DFT results

Q: What does r²SCAN give for In2MnHgF6 (Fm-3m, No. 225)?
A: The cell volume V (40 atoms) is 751.9 Å³.

Q: What does GGA-PBE give for ZrAl3 (Fmmm)?
A: The unit cell volume is 558.9 Å³ and the number of atoms in the cell is 32.

Task: estimate the rev-vdW-DF2 result for LiNbO3-type zinc metatitanate.
Answer: conventional cell volume (hexagonal axes, Z = 6) 312.5 Å³

Task: estimate the r²SCAN result for SiO2 (C2).
Answer: conventional cell volume 362.9 Å³, number of formula units Z 8 and volume per atom 15.12 Å³

Task: estimate the r2SCAN+rVV10 result for ZnSb (P4/nmm).
Answer: cell volume 91.96 Å³ and number of atoms in the cell 4

Q: What does rev-vdW-DF2 give for ScGe2SbTe5 (P3m1, No. 156)?
A: The unit cell volume (9 atoms) is 262.5 Å³.

Q: What does r²SCAN give for Sc6In3PN2 (C2/m, No. 12)?
A: The volume of the conventional unit cell is 447.7 Å³ and the number of atoms in the cell is 24.

Q: What does LDA give for rutile GeO2 (P42/mnm)?
A: The cell volume V (6 atoms) is 56.37 Å³ and the volume per atom is 9.394 Å³.

Q: What does r2SCAN+D3(BJ) give for Cu2TeI6 (R-3, No. 148)?
A: The cell volume (hexagonal axes, Z = 3) is 952.2 Å³.

Q: What does r²SCAN give for Rb3TlCu2Nb2O2Te6 (P-1, No. 2)?
A: The unit cell volume is 1073 Å³ and the number of formula units Z is 2.

Q: What does AM05 give for Ba2Pd (I4/mmm, No. 139)?
A: The unit cell volume is 228.2 Å³, the number of formula units Z is 2 and the volume per atom is 38.03 Å³.

Q: What does PET-OMat-S (machine-learned potential) give for SnGe2SeTe2 (Cm, No. 8)?
A: The unit cell volume is 344.3 Å³ and the number of atoms in the cell is 12.

Task: estimate the r2SCANh result for Ca23ZnSb8(BO3)8 (P3, No. 143).
Answer: unit cell volume 1170 Å³ and number of atoms in the cell 64

Q: What does HSE give for Na3Li3Lu4O9 (R3m, No. 160)?
A: The unit cell volume (hexagonal axes) is 714.8 Å³ and the number of atoms in the cell is 57.

Task: estimate the r²SCAN result for W3Re (Fm-3m, No. 225).
Answer: volume of the unit cell 249.9 Å³ and number of formula units Z 4

Q: What does HSE give for Au2Bi3 (P63/mmc, No. 194)?
A: The cell volume (10 atoms) is 273.0 Å³.